DFT results

r2SCAN meta-GGA predicts that Bi₂Pd₂Te (Cmc2₁) has a plasma frequency ωp of 3.70 eV, a root-mean-square Fermi velocity of 5.68 ×10⁵ m/s, a resistivity–mean free path product (ρλ) of 21.5 ×10⁻¹⁶ Ω m², a minimum plasma frequency of 2.57 eV, a maximum plasma energy ħω_p of 4.28 eV and an electrical resistivity times electron mean free path (ρ·λ) for transport along the best axis of 16.2 ×10⁻¹⁶ Ω m². r2SCAN meta-GGA predicts that CrCu₄S₄ (I-42m) has a plasma frequency ωp of 0.99 eV, a root-mean-square Fermi velocity of 1.55 ×10⁵ m/s, a resistivity–mean free path product (ρλ) of 83.3 ×10⁻¹⁶ Ω m², a minimum plasma frequency of 0.69 eV, a maximum plasma energy ħω_p of 1.11 eV and an electrical resistivity times electron mean free path (ρ·λ) for transport along the best axis of 68.9 ×10⁻¹⁶ Ω m². r2SCAN meta-GGA predicts that HfMgRh₄Sc₂ (R-3m) has a plasma frequency ωp of 3.81 eV, a root-mean-square Fermi velocity of 6.24 ×10⁵ m/s, a resistivity–mean free path product (ρλ) of 22.8 ×10⁻¹⁶ Ω m², a minimum plasma frequency of 3.69 eV, a maximum plasma energy ħω_p of 3.87 eV and an electrical resistivity times electron mean free path (ρ·λ) for transport along the best axis of 22.1 ×10⁻¹⁶ Ω m². r2SCAN meta-GGA predicts that CoPd₇ (I4/mmm) has a plasma frequency ωp of 5.53 eV, a root-mean-square Fermi velocity of 4.14 ×10⁵ m/s, a minimum plasma frequency of 4.78 eV and a maximum plasma energy ħω_p of 5.87 eV. r2SCAN meta-GGA predicts that B₂InSc₂ (Cmmm) has a plasma frequency ωp of 4.15 eV, a root-mean-square Fermi velocity of 5.27 ×10⁵ m/s, a resistivity–mean free path product (ρλ) of 16.6 ×10⁻¹⁶ Ω m², a minimum plasma frequency of 3.41 eV, a maximum plasma energy ħω_p of 5.04 eV and an electrical resistivity times electron mean free path (ρ·λ) for transport along the best axis of 11.5 ×10⁻¹⁶ Ω m². r2SCAN meta-GGA predicts that Cu₂LiNpP₂ (P-3m1) has a plasma frequency ωp of 2.26 eV, a root-mean-square Fermi velocity of 5.55 ×10⁵ m/s, a resistivity–mean free path product (ρλ) of 55.0 ×10⁻¹⁶ Ω m², a minimum plasma frequency of 1.83 eV, a maximum plasma energy ħω_p of 2.45 eV and an electrical resistivity times electron mean free path (ρ·λ) for transport along the best axis of 47.9 ×10⁻¹⁶ Ω m². r2SCAN meta-GGA predicts that CaMg₆Ni₆ (Immm) has a plasma frequency ωp of 4.19 eV, a root-mean-square Fermi velocity of 4.32 ×10⁵ m/s, a resistivity–mean free path product (ρλ) of 12.8 ×10⁻¹⁶ Ω m², a minimum plasma frequency of 3.53 eV, a maximum plasma energy ħω_p of 5.20 eV and an electrical resistivity times electron mean free path (ρ·λ) for transport along the best axis of 8.98 ×10⁻¹⁶ Ω m². r2SCAN meta-GGA gives TaW3Mo8 (Cmmm) a plasma frequency ωp of 7.07 eV, a root-mean-square Fermi velocity of 8.11 ×10⁵ m/s, a resistivity–mean free path product (ρλ) of 8.35 ×10⁻¹⁶ Ω m², a minimum plasma frequency of 6.94 eV, a maximum plasma energy ħω_p of 7.24 eV and an electrical resistivity times electron mean free path (ρ·λ) for transport along the best axis of 7.68 ×10⁻¹⁶ Ω m². r2SCAN meta-GGA gives Ge₆Rh₇Sc₄ (Im-3m) a plasma frequency ωp of 2.85 eV, a root-mean-square Fermi velocity of 3.27 ×10⁵ m/s and a resistivity–mean free path product (ρλ) of 21.4 ×10⁻¹⁶ Ω m². r²SCAN+rVV10 predicts that Hf₃MnSe₈ (R-3m) has a plasma frequency ωp of 1.50 eV, a root-mean-square Fermi velocity of 3.65 ×10⁵ m/s, a resistivity–mean free path product (ρλ) of 83.7 ×10⁻¹⁶ Ω m², a minimum plasma frequency of 0.90 eV, a maximum plasma energy ħω_p of 1.73 eV and an electrical resistivity times electron mean free path (ρ·λ) for transport along the best axis of 64.2 ×10⁻¹⁶ Ω m². r2SCAN meta-GGA gives AuPdSe₄ (P2/m) a plasma frequency ωp of 3.36 eV, a root-mean-square Fermi velocity of 4.68 ×10⁵ m/s, a resistivity–mean free path product (ρλ) of 21.9 ×10⁻¹⁶ Ω m², a minimum plasma frequency of 2.56 eV, a maximum plasma energy ħω_p of 3.73 eV and an electrical resistivity times electron mean free path (ρ·λ) for transport along the best axis of 18.0 ×10⁻¹⁶ Ω m². r2SCAN meta-GGA gives Al₂FeY₆ (P-62m) a plasma frequency ωp of 2.39 eV, a root-mean-square Fermi velocity of 2.93 ×10⁵ m/s, a resistivity–mean free path product (ρλ) of 28.1 ×10⁻¹⁶ Ω m², a minimum plasma frequency of 1.53 eV, a maximum plasma energy ħω_p of 3.53 eV and an electrical resistivity times electron mean free path (ρ·λ) for transport along the best axis of 14.7 ×10⁻¹⁶ Ω m². r2SCAN meta-GGA predicts that BrEu₂O₂ (C2/m) has a plasma frequency ωp of 0.40 eV, a root-mean-square Fermi velocity of 0.28 ×10⁵ m/s, a resistivity–mean free path product (ρλ) of 97.2 ×10⁻¹⁶ Ω m², a minimum plasma frequency of 0.23 eV, a maximum plasma energy ħω_p of 0.55 eV and an electrical resistivity times electron mean free path (ρ·λ) for transport along the best axis of 57.0 ×10⁻¹⁶ Ω m². r2SCAN meta-GGA gives Ca₃IrSn₃ (C2/m) a plasma frequency ωp of 2.87 eV, a root-mean-square Fermi velocity of 4.18 ×10⁵ m/s, a resistivity–mean free path product (ρλ) of 28.5 ×10⁻¹⁶ Ω m², a minimum plasma frequency of 1.50 eV, a maximum plasma energy ħω_p of 4.31 eV and an electrical resistivity times electron mean free path (ρ·λ) for transport along the best axis of 13.1 ×10⁻¹⁶ Ω m². r2SCAN meta-GGA gives LaRh₄Sr (F-43m) a plasma frequency ωp of 4.24 eV, a root-mean-square Fermi velocity of 4.35 ×10⁵ m/s and a resistivity–mean free path product (ρλ) of 12.9 ×10⁻¹⁶ Ω m². r2SCAN meta-GGA gives Cu₄NbPt (F-43m) a plasma frequency ωp of 3.78 eV, a root-mean-square Fermi velocity of 3.29 ×10⁵ m/s and a resistivity–mean free path product (ρλ) of 11.7 ×10⁻¹⁶ Ω m². r2SCAN meta-GGA gives S₅SbSc₇ (Cmcm) a plasma frequency ωp of 2.32 eV, a root-mean-square Fermi velocity of 2.42 ×10⁵ m/s, a resistivity–mean free path product (ρλ) of 24.0 ×10⁻¹⁶ Ω m², a minimum plasma frequency of 1.93 eV, a maximum plasma energy ħω_p of 2.57 eV and an electrical resistivity times electron mean free path (ρ·λ) for transport along the best axis of 19.2 ×10⁻¹⁶ Ω m². r2SCAN meta-GGA gives In₄Sr₃Zn₂ (C2/m) a plasma frequency ωp of 3.31 eV, a root-mean-square Fermi velocity of 5.51 ×10⁵ m/s, a resistivity–mean free path product (ρλ) of 26.6 ×10⁻¹⁶ Ω m², a minimum plasma frequency of 2.78 eV, a maximum plasma energy ħω_p of 3.80 eV and an electrical resistivity times electron mean free path (ρ·λ) for transport along the best axis of 20.5 ×10⁻¹⁶ Ω m². r2SCAN meta-GGA predicts that Ba₂PdSi (Amm2) has a plasma frequency ωp of 2.00 eV, a root-mean-square Fermi velocity of 3.24 ×10⁵ m/s, a resistivity–mean free path product (ρλ) of 42.3 ×10⁻¹⁶ Ω m², a minimum plasma frequency of 1.09 eV, a maximum plasma energy ħω_p of 2.77 eV and an electrical resistivity times electron mean free path (ρ·λ) for transport along the best axis of 23.9 ×10⁻¹⁶ Ω m². r2SCAN meta-GGA predicts that Ti₄ZnZr (P4/mmm) has a plasma frequency ωp of 3.61 eV, a root-mean-square Fermi velocity of 2.86 ×10⁵ m/s, a resistivity–mean free path product (ρλ) of 11.6 ×10⁻¹⁶ Ω m², a minimum plasma frequency of 3.25 eV, a maximum plasma energy ħω_p of 3.78 eV and an electrical resistivity times electron mean free path (ρ·λ) for transport along the best axis of 9.97 ×10⁻¹⁶ Ω m². r2SCAN meta-GGA gives Mg₂Pt₃Sr (P6/mmm) a plasma frequency ωp of 5.32 eV, a root-mean-square Fermi velocity of 7.33 ×10⁵ m/s, a resistivity–mean free path product (ρλ) of 13.4 ×10⁻¹⁶ Ω m², a minimum plasma frequency of 4.30 eV, a maximum plasma energy ħω_p of 6.93 eV and an electrical resistivity times electron mean free path (ρ·λ) for transport along the best axis of 9.01 ×10⁻¹⁶ Ω m². r2SCAN meta-GGA predicts that Al₄Au₃TiY₂ (P-4m2) has a plasma frequency ωp of 2.20 eV, a root-mean-square Fermi velocity of 2.88 ×10⁵ m/s, a resistivity–mean free path product (ρλ) of 32.6 ×10⁻¹⁶ Ω m², a minimum plasma frequency of 1.27 eV, a maximum plasma energy ħω_p of 2.54 eV and an electrical resistivity times electron mean free path (ρ·λ) for transport along the best axis of 25.6 ×10⁻¹⁶ Ω m². r2SCAN meta-GGA gives Ba₃Pd₇Sn₂ (R-3m) a plasma frequency ωp of 3.18 eV, a root-mean-square Fermi velocity of 4.78 ×10⁵ m/s, a resistivity–mean free path product (ρλ) of 23.9 ×10⁻¹⁶ Ω m², a minimum plasma frequency of 2.58 eV, a maximum plasma energy ħω_p of 4.13 eV and an electrical resistivity times electron mean free path (ρ·λ) for transport along the best axis of 15.4 ×10⁻¹⁶ Ω m². r2SCAN meta-GGA gives Ag₁₂GaZn₃ (P4/mmm) a plasma frequency ωp of 7.51 eV, a root-mean-square Fermi velocity of 11.5 ×10⁵ m/s, a resistivity–mean free path product (ρλ) of 10.4 ×10⁻¹⁶ Ω m², a minimum plasma frequency of 7.27 eV, a maximum plasma energy ħω_p of 7.63 eV and an electrical resistivity times electron mean free path (ρ·λ) for transport along the best axis of 10.0 ×10⁻¹⁶ Ω m². r²SCAN+U gives Ca2MnAlO5 (Ima2) a plasma frequency ωp of 1.45 eV, a root-mean-square Fermi velocity of 3.95 ×10⁵ m/s, a resistivity–mean free path product (ρλ) of 102 ×10⁻¹⁶ Ω m², a minimum plasma frequency of 1.21 eV, a maximum plasma energy ħω_p of 1.66 eV and an electrical resistivity times electron mean free path (ρ·λ) for transport along the best axis of 93.0 ×10⁻¹⁶ Ω m². r2SCAN meta-GGA gives La4Pd3Si (Pmm2) a plasma frequency ωp of 2.92 eV, a root-mean-square Fermi velocity of 3.50 ×10⁵ m/s, a resistivity–mean free path product (ρλ) of 21.7 ×10⁻¹⁶ Ω m², a minimum plasma frequency of 1.46 eV, a maximum plasma energy ħω_p of 3.84 eV and an electrical resistivity times electron mean free path (ρ·λ) for transport along the best axis of 13.8 ×10⁻¹⁶ Ω m². r2SCAN meta-GGA gives Sc5Ga2Si (I4/mcm) a plasma frequency ωp of 1.87 eV, a root-mean-square Fermi velocity of 1.84 ×10⁵ m/s, a resistivity–mean free path product (ρλ) of 29.9 ×10⁻¹⁶ Ω m², a minimum plasma frequency of 1.81 eV, a maximum plasma energy ħω_p of 1.90 eV and an electrical resistivity times electron mean free path (ρ·λ) for transport along the best axis of 28.9 ×10⁻¹⁶ Ω m². r2SCAN meta-GGA predicts that LaRuH5 (P21/m) has a plasma frequency ωp of 1.47 eV, a root-mean-square Fermi velocity of 2.06 ×10⁵ m/s, a resistivity–mean free path product (ρλ) of 54.9 ×10⁻¹⁶ Ω m², a minimum plasma frequency of 0.90 eV, a maximum plasma energy ħω_p of 1.92 eV and an electrical resistivity times electron mean free path (ρ·λ) for transport along the best axis of 34.5 ×10⁻¹⁶ Ω m². r2SCAN meta-GGA predicts that Ge₄Ni₃PdY₂ (P-4m2) has a plasma frequency ωp of 4.66 eV, a root-mean-square Fermi velocity of 5.08 ×10⁵ m/s, a resistivity–mean free path product (ρλ) of 12.1 ×10⁻¹⁶ Ω m², a minimum plasma frequency of 3.73 eV, a maximum plasma energy ħω_p of 5.06 eV and an electrical resistivity times electron mean free path (ρ·λ) for transport along the best axis of 10.2 ×10⁻¹⁶ Ω m². r2SCAN meta-GGA gives Ag₄La₃Mg₂ (C2/m) a plasma frequency ωp of 3.05 eV, a root-mean-square Fermi velocity of 3.94 ×10⁵ m/s, a resistivity–mean free path product (ρλ) of 22.6 ×10⁻¹⁶ Ω m², a minimum plasma frequency of 2.61 eV, a maximum plasma energy ħω_p of 3.73 eV and an electrical resistivity times electron mean free path (ρ·λ) for transport along the best axis of 15.8 ×10⁻¹⁶ Ω m². r2SCAN meta-GGA gives NiSe₂Zr (P2/m) a plasma frequency ωp of 1.31 eV, a root-mean-square Fermi velocity of 3.38 ×10⁵ m/s, a resistivity–mean free path product (ρλ) of 103 ×10⁻¹⁶ Ω m², a minimum plasma frequency of 1.14 eV, a maximum plasma energy ħω_p of 1.47 eV and an electrical resistivity times electron mean free path (ρ·λ) for transport along the best axis of 86.8 ×10⁻¹⁶ Ω m². r2SCAN meta-GGA gives Ca2PtCu3Sn4 (P-4m2) a plasma frequency ωp of 5.40 eV, a root-mean-square Fermi velocity of 7.61 ×10⁵ m/s, a resistivity–mean free path product (ρλ) of 13.5 ×10⁻¹⁶ Ω m², a minimum plasma frequency of 3.88 eV, a maximum plasma energy ħω_p of 6.01 eV and an electrical resistivity times electron mean free path (ρ·λ) for transport along the best axis of 11.1 ×10⁻¹⁶ Ω m².